Computed values

Task: estimate the LDA result for Si4GeC3 (P-43m).
Answer: unit-cell volume (8 atoms) 98.12 Å³

Q: What does HSE06 give for CoPd2AuIn2 (P-4m2)?
A: The unit-cell volume is 106.3 Å³ and the number of formula units Z is 1.